First-principles data

crystal & symmetry & functional & result \\
\hline
LaPd$_{2}$Ge$_{2}$ & P4/nmm, tetragonal & r2SCAN & states at the Fermi level 0.54 per eV per atom \\
NaPuCl$_{5}$ & C2/c, monoclinic & r2SCAN+rVV10 & electron mass (at 5° from c) 15 m_e; electron mass (along b) 34 m_e \\
Zr$_{3}$IrZn$_{2}$ & P$\bar{3}$m1, trigonal & r2SCAN & formation energy -0.48 eV/atom \\
Mg$_{2}$In$_{8}$Sn & P4/mmm, tetragonal & r2SCAN & elastic constant (C11) 55.5 GPa; elastic constant (C12) 36.2 GPa; elastic constant (C13) 36.5 GPa; elastic constant (C33) 65.1 GPa; elastic constant (C44) 6.0 GPa; elastic constant (C66) 10.3 GPa \\